Simulation summary

## AlGaO3 (Pna2_1, no. 33)
DFT-r2SCAN results
remark: signs depend on the cell's orientation
linear electrooptic coefficient r23 (electronic only): -0.10 pm/V
linear electrooptic coefficient r33 (electronic only): 0.24 pm/V
linear electrooptic coefficient r42 (electronic only): -0.11 pm/V
linear electrooptic coefficient r13 (electronic only): 0.03 pm/V
linear electrooptic coefficient r51 (electronic only): 0.03 pm/V

## InYS3 (Ama2, no. 40)
r²SCAN and r²SCAN+rVV10 results
remark: signs depend on the cell's orientation
linear electrooptic coefficient r33 (electronic only): 1.68 pm/V
linear electrooptic coefficient r23 (electronic only): -0.60 pm/V
linear electrooptic coefficient r51 (electronic only): -1.61 pm/V
linear electrooptic coefficient r13 (electronic only): -1.63 pm/V
linear electrooptic coefficient r42 (electronic only): -0.46 pm/V

## NbCu3Te3Se (R3m, no. 160)
r²SCAN and r²SCAN+rVV10 results
remark: signs depend on the cell's orientation
linear electrooptic coefficient r22 (electronic only): -1.80 pm/V
linear electrooptic coefficient r33 (electronic only): 1.02 pm/V
linear electrooptic coefficient r51 (electronic only): -0.51 pm/V
linear electrooptic coefficient r13 (electronic only): -0.48 pm/V

## CaSb2F12 (C2, no. 5)
r²SCAN and r²SCAN+rVV10 results
remark: signs depend on the cell's orientation
linear electrooptic coefficient r61 (electronic only): -0.15 pm/V
linear electrooptic coefficient r22 (electronic only): 0.15 pm/V
linear electrooptic coefficient r12 (electronic only): -0.15 pm/V
linear electrooptic coefficient r41 (electronic only): 0.00 pm/V
linear electrooptic coefficient r52 (electronic only): 0.00 pm/V
linear electrooptic coefficient r32 (electronic only): 0.00 pm/V

## AlInMgO4 (P4_122, no. 91)
DFT-r2SCAN results
remark: signs depend on the cell's orientation
linear electrooptic coefficient r41 (electronic only): 0.00 pm/V

## berlinite-type GaPO4
DFT-r2SCAN results
remark: signs depend on the cell's orientation
linear electrooptic coefficient r11 (electronic only): -0.56 pm/V
linear electrooptic coefficient r41 (electronic only): 0.00 pm/V

## half-Heusler CoHfSb
DFT-r2SCAN results
remark: signs depend on the cell's orientation
linear electrooptic coefficient r41 (electronic only): 0.47 pm/V